According to DFT-r2SCAN, Zn$_4$PtPdLa$_2$ [Amm2, orthorhombic] has a volume-normalized absorption cross section of a small nanosphere in water (400–700 nm) of 17 μm²/μm³ and a volume-normalized absorption cross section of a small nanosphere in water (700–1350 nm) of 6.1 μm²/μm³. According to DFT-r2SCAN, AgNiLa$_3$ [C2/m, monoclinic] has a width of the energy range where the principal components of Re ε differ in sign of 0.00 eV and a mean imaginary part of the interband dielectric function from 800 to 2500 nm of 47. At the r²SCAN+U+rVV10 level, CsTlMnCl4 [P21/m] shows a principal EFG component V$_{zz}$ at the Mn site of 1.15 ×10²¹ V/m², an EFG asymmetry parameter η at the Mn site of 0.76, a magnitude of the Mn quadrupole coupling constant of 9.15 MHz and a highest-frequency Mn NQR line of 2.52 MHz. At the r²SCAN+rVV10 level, Zn$_2$AuRhBa$_4$ [P$\bar{6}$m2, hexagonal] shows a heat of formation of -0.38 eV atom⁻¹. According to DFT-r2SCAN, Ga$_4$CuY [Cmcm, orthorhombic] has a bulk modulus B$_0$ of 86 GPa. According to DFT-r2SCAN, a (010)-oriented surface of tin thiohypodiphosphate (Sn$_2$P$_2$S$_6$) [P2$_1$/c, monoclinic] (top layer S, then S, from the bulk band edges) has a valence band maximum below the vacuum level of 6.07 eV. At the DFT-r2SCAN level, Ta$_3$B$_3$N [Cmcm, orthorhombic] shows a shear modulus of elasticity of 215 GPa and a Young's modulus of elasticity of 529 GPa. At the r²SCAN+U level, BaCo$_2$P$_2$O$_8$ [R$\bar{3}$, rhombohedral] shows a density of states effective mass for electrons of 4.2 m₀, a 300 K effective density of conduction-band states N$_C$ of 2.1e+20 cm^-3, an E(next same-spin CB) − E(lowest CB) of 0.36 eV, a ΔE from CBM to opposite-spin CBM of 1.77 eV, a hole effective mass m$_p$* of 7.4 m₀ and an effective hole mass for density of states calculations of 9.1 m₀. At the DFT-r2SCAN level, Pb2HfTiO6 [I4mm] shows an energy separation ΔE to the next valence band of 0.45 eV. According to DFT-r2SCAN, Sr2CoGa6 [C2/m] has a heat of formation of -0.33 eV atom⁻¹. At the DFT-r2SCAN level, Co$_2$CaSiB [I4mm, tetragonal] shows a mean imaginary part of the interband dielectric function from 800 to 2500 nm of 20. At the DFT-r2SCAN level, SnHfO$_4$ [I$\bar{4}$m2, tetragonal] shows an energy above hull (E$_{hull}$) of 75 meV per atom, an energy of cohesion of 6.26 eV atom⁻¹, a mass per unit volume of 7.20 g/cm3 and a formation energy with SOC of -2.754 eV atom⁻¹.